Computed values

Formula & Symmetry & System & Theory & Remark & Result \\
\hline
Nb2Au & I4/mcm & - & DFT (r2SCAN) & - & electronic density of states near the Fermi level (within about 0.2 eV) 0.888 states/eV per atom \\
V₄Fe₅Al(110) surface & P4/mmm & 8.0 Å film & r2SCAN+rVV10 & doubtful & electronic density of states near the Fermi level (within about 0.2 eV) 0.866 states/eV per atom; spin polarization around the Fermi energy -15.31 %; maximum local spin moment 2.645 Bohr magnetons \\
FeSi2 & P4/mmm & - & DFT (r2SCAN) & - & electronic density of states near the Fermi level (within about 0.2 eV) 0.386 states/eV per atom; mean Fermi speed 2.547 10⁵ m/s \\
TaMoCo3Ni3 & Amm2 & - & LDA (VWN) & - & electronic density of states near the Fermi level (within about 0.2 eV) 0.635 states/eV per atom \\